r2SCAN meta-GGA gives Pd<sub>12</sub>Pt<sub>6</sub>Sn in R-3 a calculated band gap of 0.00 eV.

PET-OMAD-S (machine-learned potential) predicts that ReB<sub>2</sub> in R-3m (biaxially strained by +1.6% in the (10-10) plane) (remark: without LO-TO splitting) has an ω<sub>max</sub>(Γ) of 927 1/cm.

r2SCAN+rVV10, against HSE06's band edges gives H in an interstitial position in In<sub>2</sub>AlSb<sub>3</sub> in Cmc2<sub>1</sub> a depth of the donor charge transition level from the CBM of 0.67 eV, an acceptor level position above E<sub>v</sub> of 0.33 eV, a deepest defect transition level, from the nearer of the VBM and CBM of 0.33 eV and a formation energy of H_i⁺ at the VBM of 1.52 eV.

DD-RSH-CAM gives a Mg self-interstitial in rutile MgF<sub>2</sub> (remark: further charges may be stable) a transition level (2+/0) above E<sub>v</sub> of 11.62 eV and a transition level (2+/0) below E<sub>c</sub> of 2.62 eV.

r2SCAN meta-GGA predicts that NaGeBO4 in I-4 has a shear modulus of 50 GPa and a tensile modulus of 129 GPa.

r2SCAN+rVV10 gives the (010) surface of Ag2CdGeTe3Se in Cm (ending in CdGeTeSe over AgTe, from the bulk band edges) a surface IP of 5.23 eV.

r2SCAN+rVV10 predicts that Cs2Ta3Cl9 in C2/m has an energy above hull (E<sub>hull</sub>) of 0.0 meV per atom, a cohesion energy of 4.57 eV atom⁻¹, a density of 4.85 g/cc and a spin-orbit-corrected formation energy per atom of -1.825 eV atom⁻¹.

r2SCAN+rVV10 predicts that the (010) surface of Rb<sub>2</sub>ZnI<sub>4</sub> in P2<sub>1</sub>/m (I-terminated, with Rb<sub>2</sub>ZnI<sub>2</sub> beneath) has a mean of the two principal surface stresses (tension positive) of -0.1 N/m.

r2SCAN with the gap of HSE06, with independent particles gives Tb<sub>7</sub>MnBr<sub>12</sub> in R-3 a thin-film extinction coefficient (k) at λ = 248 nm of 0.46 and a refractive index n of the film at 248 nm of 1.96.

r2SCAN meta-GGA predicts that Na<sub>2</sub>Ba<sub>6</sub>Si<sub>4</sub>O<sub>15</sub> in P2<sub>1</sub>/c has a shear modulus of 43.6 GPa, a tensile modulus of 111 GPa, a Poisson ratio of 0.28, a density of 4.93 g/cc, a bulk modulus of 82.1 GPa and a universal elastic anisotropy (A<sub>U</sub>) of 0.06.

SevenNet-l3i5 (machine-learned potential) gives Ca<sub>2</sub>N<sub>2</sub>S in C2/c (under uniaxial strain of +1.6% in the [010] direction, other dimensions fixed) (remark: without LO-TO splitting) an ω<sub>max</sub>(Γ) of 1664 1/cm.

r2SCAN meta-GGA gives Ba<sub>2</sub>CaCu<sub>3</sub>F<sub>14</sub> in C2/c a Ba root mean square displacement (1D RMSD) at 0 K of 0.040 Å, a Ca root mean square displacement (1D RMSD) at 0 K of 0.049 Å, a Cu root mean square displacement (1D RMSD) at 0 K of 0.039 Å and a F root mean square displacement (1D RMSD) at 0 K of 0.065 Å.

HSE06 hybrid DFT predicts that Ca<sub>2</sub>Pt<sub>5</sub>AuAl<sub>4</sub> in Cmmm ([001] axis strained uniaxially by +1.5%) (remark: without LO-TO splitting) has an ω<sub>max</sub>(Γ) of 408 1/cm.

HSE06 hybrid DFT gives CoSb<sub>2</sub>O<sub>3</sub>I<sub>2</sub> in P-1 a calculated single-layer band gap of 3.18 eV.

r2SCAN+rVV10 predicts that Ba<sub>2</sub>SiSe<sub>2</sub>S<sub>2</sub> in P2<sub>1</sub>/m has an elastic constant C<sub>44</sub> of 20.5 GPa, an elastic constant C<sub>55</sub> of 21.9 GPa, an elastic constant C<sub>66</sub> of 6.8 GPa, an elastic constant C<sub>15</sub> of -16.2 GPa, an elastic constant C<sub>25</sub> of 1.3 GPa and an elastic constant C<sub>35</sub> of 0.5 GPa.

SOGGA11 gives Ce<sub>2</sub>Pt<sub>4</sub>ZnSn<sub>3</sub> in P-4m2 ((110) in-plane biaxial strain of -2.25%, no out-of-plane cell relaxation) a total magnetic moment per atom of 0.12 μB/atom.